First-principles data

crystal, space group, functional, result
AgHg2AlSe4, I-42m, r2SCAN+rVV10, volume of the unit cell 425.1 Å³; number of atoms in the cell 16
Nb8Re, I4/mmm, GAM, unit cell volume (18 atoms) 319.1 Å³
Al2NP, P-4m2, RPBE, unit cell volume (4 atoms) 61.42 Å³
CoPtZn2, Fm-3m, PET-OMat-S (machine-learned potential), unit cell volume 213.5 Å³; number of formula units Z 4
Pb2OSe, P2_1/m, r2SCAN, volume of the conventional unit cell (8 atoms) 210.1 Å³; volume per atom 26.26 Å³
NaRhPbH6, F-43m, r2SCAN, volume of the conventional unit cell 403.9 Å³; number of formula units Z 4
Heusler Co2MnTi, Fm-3m, SevenNet-l3i5 (machine-learned potential), unit cell volume 200.1 Å³; number of formula units Z 4
Mg2SiO4 (magnesium orthosilicate), R-3, HSE06, unit cell volume (hexagonal axes) 1571 Å³; number of atoms in the cell 126